When AsCu3S2Se2 (Fmm2) is calculated with DFT-PBEsol, the unit cell volume (32 atoms) is 620.3 Å³ and the volume per atom is 19.38 Å³.

When AlCuNi2 (Pmmm) is calculated with LAK, the cell volume (4 atoms) is 47.00 Å³.

We ran rSCAN on GeLi2Se3 (Imm2) and found that its unit cell volume is 283.3 Å³, its number of atoms in the cell is 12 and its volume per atom is 23.61 Å³.

When As5Fe6Mg2Mn2 (P4) is calculated with DFT (r2SCAN), the volume of the unit cell (30 atoms) is 457.5 Å³.

When MoN8Nb7 (Pmmm) is calculated with MACE-MPA-0 (machine-learned potential), the volume of the conventional unit cell (Z = 1) is 175.9 Å³.

When B2 RuTi is calculated with PET-OMat-S (machine-learned potential), the cell volume is 29.24 Å³ and the number of atoms in the cell is 2.

When NaGaIn2Cl6 (R-3) is calculated with mBEEF, the volume of the unit cell (hexagonal axes) is 804.1 Å³ and the number of atoms in the cell is 30.

We ran DFT-PBE on rutile O2V (P4_2/mnm) and found that its volume of the unit cell is 59.85 Å³, its number of formula units Z is 2 and its volume per atom is 9.975 Å³.

When V4Zn (I4/mmm) is calculated with DFT (r2SCAN), the volume of the conventional unit cell is 137.4 Å³, the number of formula units Z is 2 and the volume per atom is 13.74 Å³.

When ScSeCl (Pmmn) is calculated with r2SCAN+D3(BJ), the cell volume V is 147.6 Å³, the number of formula units Z is 2 and the volume per atom is 24.60 Å³.

We ran DFT (r2SCAN) on Bi2O12S3 (C2/c) and found that its volume of the unit cell is 971.0 Å³, its number of atoms in the cell is 68 and its volume per atom is 14.28 Å³.

We ran r2SCAN+rVV10 on Fr2InNaSb2 (Ibam) and found that its unit cell volume (24 atoms) is 950.2 Å³ and its volume per atom is 39.59 Å³.

We ran DFT (r2SCAN) on Ir5Ta (C2/m) and found that its conventional cell volume (12 atoms) is 176.2 Å³.

We ran DFT (r2SCAN) on AlBa2O4 (I4/mmm) and found that its unit-cell volume (Z = 2) is 204.8 Å³.

We ran DFT-PBEsol on FeRuZn6 (Cmcm) and found that its unit-cell volume is 416.6 Å³ and its number of atoms in the cell is 32.

When B25C6N25 (Imm2) is calculated with DFT (r2SCAN), the conventional cell volume is 1036 Å³ and the number of formula units Z is 2.

We ran r2SCANh on Cu18MgO36Sc17 (P-3m1) and found that its unit-cell volume (Z = 1) is 907.2 Å³.

We ran hybrid DFT (HSE06) on monoclinic Cu2SiS3 (Cc) and found that its cell volume is 427.8 Å³ and its number of atoms in the cell is 24.

When CdGa4S7 (C2/c) is calculated with DFT (r2SCAN), the cell volume V is 1101 Å³ and the number of atoms in the cell is 48.

When AuC2K (P4/mmm) is calculated with DFT (LDA), the unit cell volume (4 atoms) is 85.27 Å³ and the volume per atom is 21.32 Å³.

We ran DFT-PBE on CsLiPt (P4/nmm) and found that its unit cell volume is 168.5 Å³, its number of atoms in the cell is 6 and its volume per atom is 28.09 Å³.

When AsNi5 (C2/m) is calculated with DFT (r2SCAN), the conventional cell volume (Z = 4) is 265.2 Å³ and the volume per atom is 11.05 Å³.

When RhZnZr (P4/nmm) is calculated with vdW-DF3-opt1, the cell volume is 96.69 Å³ and the number of atoms in the cell is 6.

When AgW4 (Fmmm) is calculated with EAM (force field), the volume of the unit cell is 328.5 Å³ and the number of formula units Z is 4.